Simulation summary

Within DFT-HSE06, a BaAl4O7(010) slab (Pnma) (outermost layer BaO, subsurface Al, from the bulk band edges) is found to have a surface electron affinity of 0.78 eV. Within DFT-PBEsol, a RbCoBiCl6(11-20) slab (P312) (13.4 Å film) (remark: doubtful: the cell isn't fully relaxed) is found to have a surface electron affinity of 5.21 eV. a cubic K2TeCl6(211) slab (Fm-3m) (outermost layer KCl (out of K2TeCl2), subsurface a half layer of Cl and K2TeCl2, from the bulk band edges) was studied in r2SCAN+rVV10, where its surface electron affinity equals 3.69 eV. The (010) surface of Cd2ZnSe3 (Imm2) (ending in CdSe over ZnSe, from the bulk band edges) was studied in DFT-HSE06, where its surface electron affinity equals 4.54 eV. Within r2SCAN+U, a SrNi2F6(10-10) slab (P-31m) (outermost layer SrF2, subsurface Ni, from the bulk band edges) is found to have a surface electron affinity of 1.04 eV. The (10-11) surface of Sr3NiNb2O9 (P-3m1) (ending in half a plane of NiO2 over SrO, from the bulk band edges) was studied in r2SCAN+U, where its surface electron affinity equals 2.58 eV. Within DFT-r2SCAN, an α-CoC4N6(010) slab (outermost layer N, subsurface 2 C, from the bulk band edges) is found to have a surface electron affinity of 5.05 eV. a RuAsTe(010) slab (P21/c) (outermost layer As, subsurface Te, from the bulk band edges) was studied in DFT-r2SCAN, where its surface electron affinity equals 4.26 eV. an Ag3Hg2In3Te8(110) slab (P-4) (outermost layer Ag2In2Te4, subsurface AgHg2InTe4, from the bulk band edges) was studied in DFT-HSE06, where its surface electron affinity equals 4.65 eV. a NiIrF6(0001) slab (P-31c) (outermost layer a half layer of Ni, subsurface 3 F, from the bulk band edges) was studied in DFT-r2SCAN, where its surface electron affinity equals 7.58 eV. a CsCoCl3·2H2O(001) slab (Pcca) (outermost layer 2 H, subsurface 2 Cl, from the bulk band edges) was studied in DFT-HSE06, where its surface electron affinity equals 2.09 eV. Within DFT-HSE06, a 2D form of Ag2CdP2S6 is found to have an electron affinity of 3.65 eV. Within DFT-HSE06, a 2D form of PtSnMoS6 (P312) (1 layer) is found to have a surface electron affinity of 5.44 eV. Within DFT-r2SCAN, a CoGe(001) slab (Pnma) (outermost layer Ge, subsurface Co, from the bulk band edges) is found to have a surface electron affinity of 4.52 eV. Within DFT-HSE06, an AlTaO4(110) slab (Pbcn) (outermost layer O, subsurface Al, from the bulk band edges) is found to have a surface electron affinity of 3.61 eV. a ScWN3(001) slab (P21/m) (outermost layer N, subsurface W, from the bulk band edges) was studied in DFT-HSE06, where its surface electron affinity equals 4.12 eV. Within DFT-r2SCAN, a double perovskite La2NiRuO6(111) slab (outermost layer 4 O, subsurface O, from the bulk band edges) is found to have a surface electron affinity of 4.28 eV. a Ba(O2)2(010) slab (P21/c) (outermost layer O, subsurface O and Ba, from the bulk band edges) was studied in DFT-r2SCAN, where its surface electron affinity equals 4.84 eV. an Ag2GaAlTe4(101) slab (I-4) (outermost layer Ag, subsurface Te, Ag, Te and Ga, from the bulk band edges) was studied in DFT-HSE06, where its surface electron affinity equals 3.73 eV. Within r2SCAN+rVV10, a 1T-GeI2(10-11) slab (outermost layer I, subsurface Ge, from the bulk band edges) is found to have a surface electron affinity of 3.84 eV. Within DFT-r2SCAN, a Gd3GaO6(110) slab (Cmc21) (outermost layer O, subsurface Gd, O and Ga, from the bulk band edges) is found to have a surface electron affinity of 1.28 eV. Within DFT-HSE06, a BiIn2Te4(101) slab (P4/nnc) (outermost layer a half layer of Te, subsurface a half layer of In, a half layer of Te and Te, from the bulk band edges) is found to have a surface electron affinity of 4.12 eV. a Ba2BiNbO6(010) slab (C2/m) (6.0 Å film) was studied in DFT-r2SCAN, where its surface electron affinity equals 2.08 eV. Within DFT-r2SCAN, a Ca2NiN2(110) slab (I4/mmm) (outermost layer Ca2NiN2, subsurface Ca2NiN2, from the bulk band edges) is found to have a surface electron affinity of 2.93 eV. a MgCdSSe(100) slab (Pmn21) (4.2 Å film) was studied in BLYP, where its surface electron affinity equals 3.31 eV. a FeNF2(100) slab (C2/m) (outermost layer 2 F, subsurface 2 Fe, from the bulk band edges) was studied in r2SCAN+U+rVV10, where its surface electron affinity equals 3.03 eV. Within DFT-HSE06, the (10-11) surface of Ba3O2S (P-3m1) (ending in half a plane of S over Ba, from the bulk band edges) is found to have a surface electron affinity of 1.78 eV. an AgRuO3(10-14) slab (R-3) (outermost layer O, subsurface O and RuO, from the bulk band edges) was studied in DFT-r2SCAN, where its surface electron affinity equals 5.19 eV. Within HISS+SOC, an Y2Sc5N7(001) slab (C2/m) (14.3 Å film) is found to have a surface electron affinity of 2.97 eV. a half-Heusler NbFeSb(111) slab (outermost layer Sb, subsurface Fe, from the bulk band edges) was studied in DFT-r2SCAN, where its surface electron affinity equals 4.18 eV. a Ba3In2O4S2(101) slab (I4/mmm) (8.4 Å film) was studied in DFT-r2SCAN, where its surface electron affinity equals 3.79 eV. Within r2SCAN+rVV10, a sheet of ZrS2 is found to have an electron affinity of 5.26 eV.